First-principles data

compound  symmetry  theory  result
Cs2 Pt1  P-3m1  HSE06+D3  volume of the unit cell 120.7 Å³; number of atoms in the cell 3
Ag1 Cs2 Li1 O4 Th1  Cm  DFT-PBEsol  cell volume V 334.0 Å³; number of atoms in the cell 18
Mo1 V1  P4/nmm  DFT-PBEsol  unit cell volume (4 atoms) 56.21 Å³
B2 Ca1 Cr2 O7  R-3c  PBE+U  cell volume (hexagonal axes, Z = 6) 1072 Å³
ordered PbS0.4Te0.6  C2/m  PET-OMat-S (machine-learned potential)  unit-cell volume (20 atoms) 637.4 Å³
C1 Ge13  Imm2  DFT-PBEsol  conventional cell volume (28 atoms) 587.5 Å³; volume per atom 20.98 Å³
O4 Ta1 Tl2  I4/mmm  DFT (r2SCAN)  unit cell volume (14 atoms) 216.4 Å³
Hf1 O8 W2  C2/c  DFT (r2SCAN)  volume of the unit cell (Z = 4) 562.3 Å³; volume per atom 12.78 Å³
Mn1 Sn4 Ti1  P6222  DFT (r2SCAN)  unit cell volume (Z = 3) 392.8 Å³
Hf1 Mn1 Sb2  P-3m1  DFT (r2SCAN)  unit-cell volume 93.72 Å³; number of formula units Z 1
Bi2 Ca1 Mg2  P-3m1  PBE+D3(BJ)  conventional cell volume (Z = 1) 148.1 Å³; volume per atom 29.61 Å³
Ga5N4As  R3m  PET-OMat-S (machine-learned potential)  unit cell volume (hexagonal axes) 409.4 Å³; number of atoms in the cell 30
Co6 Fe5 In1  C2/m  PET-OMat-S (machine-learned potential)  volume of the unit cell 291.1 Å³; number of formula units Z 2
Au1 Ca2 Cu1 N1  P4/mmm  DFT-PBEsol  unit cell volume 89.48 Å³; number of atoms in the cell 5
Cr1 Ga2 Ni2  Cmcm  DFT (r2SCAN)  cell volume V 246.0 Å³; number of atoms in the cell 20
Ge4 Ni3 Pt3  Cm  MACE-MPA-0 (machine-learned potential)  volume of the unit cell (20 atoms) 298.4 Å³